At the DFT-r2SCAN level, KNO in C2/c shows a unit cell volume (24 atoms) of 378.7 Å³. At the r²SCAN+rVV10 level, CsAgCdS2 in Cmme shows a unit-cell volume of 552.0 Å³, a number of formula units Z of 4 and a volume per atom of 27.60 Å³. According to PET-OMAD-S (machine-learned potential), LiBe2SiGe in P4/nmm has a cell volume (Z = 2) of 138.9 Å³. According to DFT-r2SCAN, AuCu3-type YSn3 in Pm-3m has a cell volume V (Z = 1) of 103.4 Å³. At the DFT-PBEsol level, Sr2HfNbSe6 in P4/mmm shows a unit cell volume of 263.4 Å³ and a number of atoms in the cell of 10. At the PET-MAD-S 1.6 (machine-learned potential) level, Mg2Pb3S3Se2 in R-3m shows a cell volume V (hexagonal axes) of 723.8 Å³, a number of formula units Z of 3 and a volume per atom of 24.13 Å³. According to DFT-HSE06, Zr2TiCu3 in P4/mmm has a volume of the conventional unit cell of 99.69 Å³, a number of atoms in the cell of 6 and a volume per atom of 16.62 Å³. According to PBE+U, Ba3IrCr2O9 in P63/mmc has a unit cell volume (30 atoms) of 405.9 Å³.